Calculated properties

At the r2SCAN level, Ba₃Y₂P₄ in R3 shows a net magnetization of 0.00 μB/atom.